Simulation summary

Sr2TaNbN2O4 in P4bm; HSE06 hybrid DFT; unit-cell volume 265.4 Å³; number of formula units Z 2; volume per atom 13.27 Å³
hexagonal SrPdBi intermetallic in P63/mmc; r²SCAN+rVV10; cell volume (Z = 2) 169.8 Å³
O3-sodium cobalt oxide in R-3m; DFT (PBEsol); unit-cell volume (hexagonal axes, 12 atoms) 112.0 Å³
PbZn2HgS4 in I-42m; r2SCAN meta-GGA; volume of the unit cell (16 atoms) 391.1 Å³
Mn2Ti Laves phase; DFT-LDA; unit cell volume (Z = 4) 141.8 Å³
AsTeSe2 in P1; r2SCAN meta-GGA; volume of the unit cell 293.7 Å³; number of atoms in the cell 8; volume per atom 36.71 Å³
Ba2RhAgN in P4/mmm; mBEEF; unit cell volume 128.1 Å³; number of formula units Z 1
orthorhombic zinc mercury selenide (Zn2HgSe3) in I212121; MACE-MPA-0 (machine-learned potential); unit cell volume 559.6 Å³; number of atoms in the cell 24
hexagonal titanium nickel silicide (TiNiSi) in P-62m; r2SCAN meta-GGA; unit cell volume 116.5 Å³; number of atoms in the cell 9; volume per atom 12.95 Å³
BaPdO3 in C2/m; OFR2; conventional cell volume (20 atoms) 292.2 Å³
orthorhombic palladium nickel copper antimonide (PdNiCuSb) in Pmmm; r2SCAN meta-GGA; unit cell volume (4 atoms) 57.63 Å³
Sc3Au2Ag in P4/mmm; r2SCAN meta-GGA; unit-cell volume 117.6 Å³; number of atoms in the cell 6
orthorhombic WCuAl intermetallic in Imma; EAM (force field); unit cell volume (Z = 4) 175.3 Å³; volume per atom 14.61 Å³
Y4N2BrCl5 in Cm; HSE06 hybrid DFT; unit cell volume (24 atoms) 593.2 Å³; volume per atom 24.72 Å³
cubic antimony tetroxide in Fm-3m; SevenNet-0 (machine-learned potential); volume of the unit cell (12 atoms) 146.1 Å³; volume per atom 12.18 Å³
Ca3Pd4Bi8 in Pbam; r²SCAN+rVV10; cell volume 771.3 Å³; number of atoms in the cell 30; volume per atom 25.71 Å³